Calculated properties

When ordered BaTe₀.₂₅Se₀.₇₅ [I4/mmm] is calculated with r²SCAN+rVV10, the m_e* is 0.41 m_e.

When O₄SnV [I4₁md] is calculated with r²SCAN+U, the m_e* is 4.60 m_e.

When Ba₂Ca₂ClSbTe₂ [I4/mmm] is calculated with AM05, the m_e* is 0.36 m_e.

When Na₂Se₂TeZr [C2/m] is calculated with r²SCAN+rVV10, the m_e* is 1.00 m_e.

When Gd4Po3S4 [C2/m] is calculated with r²SCAN+rVV10, the m_e* is 0.31 m_e.

When AmC₂LiN₄ [P2₁/m] is calculated with DFT-r2SCAN, the m_e* is 6.30 m_e.

When BaO₇Pb₂Ti₂ [R32] is calculated with DFT-r2SCAN, the m_e* is 1.70 m_e.

We ran r²SCAN+U on CaFeO₆Sn₂ [P4₂/nmc] and found that its m_e* is 0.31 m_e.